Simulation summary

Calculations on AlFe2 [P-3m1, trigonal] with r²SCAN yield a unit cell volume (3 atoms) of 36.96 Å³.